Computed values

crystal	space group	functional	result
RbMgPO4	Pnma	r²SCAN	n(Rb 4p) per atom summed over filled states 6.0; DOS-weighted average of E − E_VBM over occupied Rb 4p states -8.99 eV; n(P 3p) per atom summed over filled states 1.0; DOS-weighted average of E − E_VBM over occupied P 3p states -4.62 eV; n(O 2p) per atom summed over filled states 5.2; DOS-weighted average of E − E_VBM over occupied O 2p states -2.34 eV
orthorhombic Ba4Nd2Cd3Se10	Cmc21	r2SCAN+rVV10	n(Ba 5p) per atom summed over filled states 6.0; DOS-weighted average of E − E_VBM over occupied Ba 5p states -12.40 eV; n(Nd 5d) per atom summed over filled states 1.9; n(Cd 4d) per atom summed over filled states 10; DOS-weighted average of E − E_VBM over occupied Cd 4d states -8.08 eV; n(Se 4p) per atom summed over filled states 5.1
orthorhombic YRu2BC	Cmcm	r²SCAN	n(Y 4d) per atom summed over filled states 2.0; n(Ru 4d) per atom summed over filled states 7.1; barycentre of the filled part of the Ru 4d band referenced to the Fermi energy -3.40 eV; n(B 2p) per atom summed over filled states 2.4; barycentre of the filled part of the B 2p band referenced to the Fermi energy -3.66 eV; n(C 2p) per atom summed over filled states 3.1
orthorhombic GdNi2Hg	Pmma	r²SCAN	n(Gd 5d) per atom summed over filled states 2.5; barycentre of the filled part of the Gd 5d band referenced to the Fermi energy -2.59 eV; n(Gd 4f) per atom summed over filled states 7.1; barycentre of the filled part of the Gd 4f band referenced to the Fermi energy -5.26 eV; n(Ni 3d) per atom summed over filled states 8.9; barycentre of the filled part of the Ni 3d band referenced to the Fermi energy -1.83 eV
tetragonal Ti2CoPd	P4/mmm	r²SCAN	n(Ti 3d) per atom summed over filled states 2.9; barycentre of the filled part of the Ti 3d band referenced to the Fermi energy -2.27 eV; n(Co 3d) per atom summed over filled states 7.7; barycentre of the filled part of the Co 3d band referenced to the Fermi energy -2.88 eV; n(Pd 4d) per atom summed over filled states 9.2; barycentre of the filled part of the Pd 4d band referenced to the Fermi energy -4.13 eV
hexagonal ScRuAs	P-62m	r²SCAN	n(As 4p) per atom summed over filled states 3.7; barycentre of the filled part of the As 4p band referenced to the Fermi energy -4.58 eV
monoclinic Tl3LaSb2Te6	C2/m	r2SCAN+rVV10	n(Sb 5s) per atom summed over filled states 1.9; DOS-weighted average of E − E_VBM over occupied Sb 5s states -8.70 eV; n(Sb 5p) per atom summed over filled states 2.6; n(Te 5s) per atom summed over filled states 1.8; DOS-weighted average of E − E_VBM over occupied Te 5s states -10.77 eV; n(Te 5p) per atom summed over filled states 4.4
Ba2CeYO5	Cmc21	r2SCAN+U	n(Y 4d) per atom summed over filled states 1.2; DOS-weighted average of E − E_VBM over occupied Y 4d states -4.21 eV; n(O 2p) per atom summed over filled states 5.0; DOS-weighted average of E − E_VBM over occupied O 2p states -3.77 eV
monoclinic Li4ScUO6	C2	r2SCAN+U	n(O 2p) per atom summed over filled states 4.9; DOS-weighted average of E − E_VBM over occupied O 2p states -3.18 eV
monoclinic Li3Ge3P7	P21/m	r²SCAN	n(Ge 4s) per atom summed over filled states 1.3; DOS-weighted average of E − E_VBM over occupied Ge 4s states -9.84 eV; n(Ge 4p) per atom summed over filled states 2.4; n(P 3p) per atom summed over filled states 3.7; DOS-weighted average of E − E_VBM over occupied P 3p states -3.13 eV
orthorhombic Ir2PtZn4	Cmmm	r²SCAN	n(Ir 5d) per atom summed over filled states 8.5; barycentre of the filled part of the Ir 5d band referenced to the Fermi energy -2.44 eV; n(Pt 5d) per atom summed over filled states 9.4; barycentre of the filled part of the Pt 5d band referenced to the Fermi energy -3.13 eV; n(Zn 3d) per atom summed over filled states 10; barycentre of the filled part of the Zn 3d band referenced to the Fermi energy -7.01 eV
ErZn5	P63/mmc	r²SCAN	n(Er 5d) per atom summed over filled states 3.0; barycentre of the filled part of the Er 5d band referenced to the Fermi energy -2.22 eV; n(Zn 3d) per atom summed over filled states 10; barycentre of the filled part of the Zn 3d band referenced to the Fermi energy -7.70 eV